Calculated properties

NaIF$_{4}$ (I4/mcm, no. 140) / r2SCAN shifted to the HSE06 gap / real part of the refractive index at 589 nm with the electric field perpendicular to c 1.63 / refractive index n$_{c}$ at 589 nm 1.80
Zr$_{2}$NaK$_{3}$Te$_{6}$ (C2/m, no. 12) / r2SCAN+rVV10 shifted to the HSE06 gap / n (E ∥ a, λ = 589 nm) 3.81 / refractive index for 589 nm light polarised parallel to the b-axis 3.67 / refractive index at 589 nm normal to the ab plane 3.54
C$_{13}$H$_{18}$N$_{2}$O$_{4}$ (Cc, no. 9) / r2SCAN+rVV10 shifted to the HSE06 gap / refractive index n at 30° from [100] (λ = 589 nm) 1.51 / refractive index for 589 nm light polarised parallel to the b-axis 1.88 / refractive index n for 589 nm light polarised at 23° to the c axis 1.89
SnNiBr$_{6}$ (P$\bar{3}$1c, no. 163) / r2SCAN+U+rVV10 shifted to the HSE06 gap / real part of the refractive index at 589 nm with the electric field perpendicular to c 2.22 / refractive index n$_{c}$ at 589 nm 2.17
Sr$_{4}$AsPBr$_{2}$ (P2/m, no. 10) / r2SCAN+rVV10 shifted to the HSE06 gap / refractive index at 589 nm normal to the ab plane 2.50 / n (E ∥ a, λ = 589 nm) 2.63 / refractive index for 589 nm light polarised parallel to the b-axis 2.66
NiHg$_{2}$F$_{8}$ (C2/m, no. 12) / r2SCAN+U+rVV10 shifted to the HSE06 gap / refractive index n for 589 nm light polarised at 36° to the c axis 2.07 / refractive index for 589 nm light polarised parallel to the b-axis 2.15 / refractive index n at 17° from [100] (λ = 589 nm) 2.42
boussingaultite ((NH$_{4}$)$_{2}$Mg(SO$_{4}$)$_{2}$·6H$_{2}$O) / r2SCAN+rVV10 shifted to the HSE06 gap / n (E ∥ a, λ = 589 nm) 1.49 / refractive index for 589 nm light polarised parallel to the b-axis 1.50 / refractive index at 589 nm normal to the ab plane 1.50; vs experiment: refractive index 1.4716 (boussingaultite, at 589 nm, least principal value)
ScPaCa$_{2}$P$_{4}$ (P2/m, no. 10) / r2SCAN shifted to the HSE06 gap / refractive index at 589 nm nearly normal to the ab plane 3.54 / refractive index n at 6° from [100] (λ = 589 nm) 4.04 / refractive index for 589 nm light polarised parallel to the b-axis 3.83
RhCs$_{4}$O$_{4}$ (I4/m, no. 87) / r2SCAN+rVV10 shifted to the HSE06 gap / real part of the refractive index at 589 nm with the electric field perpendicular to c 2.25 / refractive index n$_{c}$ at 589 nm 1.90
C$_{16}$H$_{10}$O$_{2}$S (P$\bar{1}$, no. 2) / r2SCAN+rVV10 shifted to the HSE06 gap / refractive index n for 589 nm light polarised at 44° to the c axis 1.74 / refractive index n at 42° from [100] (λ = 589 nm) 2.21 / RI at 589 nm (vibration direction 15° from b) 2.58
MnAuF6 (C2/c) / r2SCAN+U shifted to the HSE06 gap / refractive index for 589 nm light polarised parallel to the b-axis 1.85 / refractive index n at 46° from [100] (λ = 589 nm) 1.96 / refractive index n for 589 nm light polarised at 42° to the c axis 2.67
Y$_{2}$PoO$_{2}$ (I4/mmm, no. 139) / r2SCAN shifted to the HSE06 gap+SOC / real part of the refractive index at 589 nm with the electric field perpendicular to c 3.21 / refractive index n$_{c}$ at 589 nm 2.64
LaCdB5O10 (P21/c) / r2SCAN shifted to the HSE06 gap / refractive index n at 6° from [100] (λ = 589 nm) 1.75 / refractive index for 589 nm light polarised parallel to the b-axis 1.77 / refractive index at 589 nm nearly normal to the ab plane 1.78
Sn$_{2}$Pd$_{2}$TiHf (Pm, no. 6) / r2SCAN shifted to the HSE06 gap / refractive index n for 589 nm light polarised at 28° to the c axis 5.19 / refractive index n at 47° from [100] (λ = 589 nm) 5.23 / refractive index for 589 nm light polarised parallel to the b-axis 5.36
C$_{17}$H$_{15}$ClO$_{5}$ (P$\bar{1}$, no. 2) / r2SCAN+rVV10 shifted to the HSE06 gap / RI at 589 nm (vibration direction 41° from b) 1.65 / n (E ∥ a, λ = 589 nm) 1.76 / refractive index n for 589 nm light polarised at 40° to the c axis 2.09
PuOSe (P4/nmm, no. 129) / r2SCAN shifted to the HSE06 gap / real part of the refractive index at 589 nm with the electric field perpendicular to c 2.83 / refractive index n$_{c}$ at 589 nm 3.34